Calculated properties

r2SCAN+rVV10 shifted to the HSE06 gap run on Sn₂H₃CPO₃Cl₂ in P1̄, No. 2 finished: direct absorption edge (α = 1 μm⁻¹) = 4.46 eV, calculated onset energy in excess of the band gap E_g = 0.18 eV, direct absorption edge (α = 10 μm⁻¹) = 4.46 eV, direct-transition absorption coefficient α(589 nm) = 0.00 per μm, ideal solar cell efficiency η (thickness L = 0.5 μm, direct absorption) = 0.0 %
r2SCAN with HSE06 band edges run on Ba₂HfO₄ in I4/mmm, No. 139, Ba on the Hf site (Ba_Hf) (remark: further charges may be stable) finished: (2-/-) double acceptor level above the valence band = 1.78 eV, (2-/-) double acceptor level below the conduction band = 3.08 eV
r2SCAN+rVV10 with HSE06 band edges run on cubic ThN(100)/tetragonal Ba₃TiS₅(001) interface (remark: this method failed a lab check: a barrier's change between two metals on one substrate) finished: electron injection barrier = 0.163 eV, hole injection barrier = 2.04 eV
r2SCAN+rVV10 with HSE06 band edges run on Cd₃BeTe₄ in P4̄3m, No. 215, Te interstitial (Teᵢ) finished: number of unpaired spins in charge state +1 = 1, number of unpaired spins in charge state 0 = 0.00, number of unpaired spins in charge state -2 = 0.00
HSE run on PbLaO in P4/nmm, No. 129 finished: calculated SOC-corrected band gap = 0.00 eV
r2SCAN+rVV10 with HSE06 band edges run on orthorhombic PdSi(111)/cubic ZnTe(110) interface (remark: this method failed a lab check: a barrier's change between two metals on one substrate) finished: electron injection barrier = 1.38 eV, hole injection barrier = 0.652 eV
r2SCAN+SOC run on Ta12WO33 in C2, electrons finished: maximum PF/τ at room temperature = 4.1 ×10¹⁰ W/(m K² s), maximum PF/τ at 600 K = 7.7 ×10¹⁰ W/(m K² s), maximum PF/τ at 900 K = 11 ×10¹⁰ W/(m K² s)
HSE run on EuMoO4F in P21/c finished: high-frequency dielectric constant ε_∞ = 3.42, optical refractive index = 1.85, birefringence δ = 0.050, sub-bandgap reflectance = 0.089, electronic polarizability α_e = 10.9 Å³ per formula unit
r2SCAN+rVV10 run on Ba₅Bi₂O₂ in P4/mmm, No. 123 finished: Ba c-axis RMS displacement at 298 K = 0.133 Å, u_rms of Ba perpendicular to c at 298 K = 0.133 Å, Bi c-axis RMS displacement at 298 K = 0.115 Å, u_rms of Bi perpendicular to c at 298 K = 0.120 Å, O c-axis RMS displacement at 298 K = 0.105 Å, u_rms of O perpendicular to c at 298 K = 0.126 Å
PBEsol+DMFT at 600 K with a fixed double counting run on ThFe₂GeC in P6₃/mmc, No. 194 finished: magnetic-ion contribution to the states at the poorer edge of the DMFT gap (0 if there is no gap or a wide band sets it) = 0.00 %
r2SCAN+U run on CrGeVO6 in P42nm finished: average phonon frequency of the Cr atoms = 312 cm-1, average phonon frequency of the Ge atoms = 260 cm-1, average phonon frequency of the V atoms = 313 cm-1, average phonon frequency of the O atoms = 486 cm-1
r²SCAN run on La₃PdAg₂In₃ in P6̄2m, No. 189 finished: N(E_F) = 0.65 per eV per atom
GGA-PBEsol run on zircon-type lutetium vanadate (remark: the highest of several in any direction) finished: zone-center LO phonon frequency = 955 cm-1
r2SCAN+rVV10 run on amorphous Si74Y15Ge11 oxide (remark: a learned potential made the glass) finished: vibrational specific heat (harmonic, T = 100 K) = 0.243 J/(g K), vibrational specific heat (harmonic, T = 150 K) = 0.370 J/(g K), vibrational specific heat (harmonic, T = 200 K) = 0.474 J/(g K), vibrational specific heat (harmonic, T = 250 K) = 0.559 J/(g K), vibrational specific heat (harmonic, T = 300 K) = 0.630 J/(g K), vibrational specific heat (harmonic, T = 400 K) = 0.736 J/(g K)
r²SCAN run on Li₅Hg₄Pb in P4/mmm, No. 123 finished: Im ε_inter at ħω = 3 eV = 3.9, Im ε_inter at ħω = 5 eV = 2.2
r2SCAN+U run on Ti₂VO₅ in C2/c, No. 15 finished: average phonon frequency of the Ti atoms = 300 cm-1, average phonon frequency of the V atoms = 258 cm-1, average phonon frequency of the O atoms = 436 cm-1
r2SCAN+rVV10 run on AgInSiSe₄ in I4̄, No. 82 finished: average phonon frequency of the Ag atoms = 77 cm-1, average phonon frequency of the In atoms = 123 cm-1, average phonon frequency of the Si atoms = 361 cm-1, average phonon frequency of the Se atoms = 148 cm-1
r²SCAN run on Cu₃Cr₈SnS₁₆ in R3m, No. 160, T = 300 K (remark: metallic, and in good metals electrons carry most of the heat; the lattice part leaves out scattering by electrons, so may be too high) finished: κ_L ∥ a (within one 100 nm grain) = 5.1 W/m·K, intragrain lattice thermal conductivity along b for a grain size of 100 nm = 5.1 W/m·K, lattice thermal conductivity κ_L of an individual 100 nm crystallite along the c axis = 4.8 W/m·K
PET-OMAD-S (machine-learned potential) run on Al₃GaP₂As₂ in P1̄, No. 2 finished: Ga₂PAs–Al₂PAs mixing energy (P21/m endmembers as reference) = -4.980 meV atom⁻¹
vdW-DF3-opt1 run on TlSe-type InGaTe₂ finished: V/N = 29.1 Å3/atom
r²SCAN run on Sc₂HfZr₆ in C2/m, No. 12 finished: number of interstitial electrons per formula unit = 0.11
r²SCAN run on Rb4AcNp3O12 in C2/m, 237Np Mössbauer spectrum finished: site-averaged isomer shift δ_IS (rel. to NpAl₂) = -50 mm/s
r²SCAN run on CdAlIO6 in P-31c finished: ω_max = 786 cm-1, average phonon frequency ⟨ω⟩ = 419 cm-1, Debye temperature θ_D from the average phonon frequency = 803 K, maximum phonon gap = 17 cm-1, phonon zero-point energy E_ZP = 77.8 meV atom⁻¹, heat capacity per unit mass at constant volume and 298 K = 0.435 J/(g K)
r2SCAN+U run on CuCo₂O₄ (copper cobaltite) in I4₁/amd, No. 141 finished: E_above_hull = 2 meV atom⁻¹, mass density = 6.31 g/cm3
r2SCAN+rVV10 run on Ba₄Bi₂O in I4mm, No. 107 finished: heat of formation = -1.73 eV/atom
r2SCAN+rVV10 run on NiZrSnSe3 in Cmcm finished: calculated SOC-corrected band gap = 0.00 eV
HSE03 run on Cu2IrGa in P4/mmm finished: V/N = 13.0 Å3/atom
r²SCAN run on lacunar spinel V₄GaS₈ in F4̄3m, No. 216, +1.5% biaxial strain in (001), no Poisson relaxation finished: density of states within about 0.4 eV of the Fermi energy = 0.670 states/eV per atom, average in-plane stress (tensile positive) = 2.762 GPa
B3LYP run on Ga₆AlBN₄As₄ in P1, No. 1, biaxially strained by +3% in the (001) plane finished: calculated E_gap = 0.25 eV
r²SCAN run on ScMnRhSi₂ in I4̄m2, No. 119 finished: magnetic moment per atom = 0.00 μ_B/atom
HSE run on BaSI in C2/m, No. 12 finished: calculated E_gap = 2.26 eV
HSE run on GaAl₇O₁₂ in R3̄, No. 148 finished: high-frequency dielectric constant ε_∞ = 3.14, optical refractive index = 1.77, birefringence δ = 0.010, sub-bandgap reflectance = 0.077, electronic polarizability α_e = 17.2 Å³ per formula unit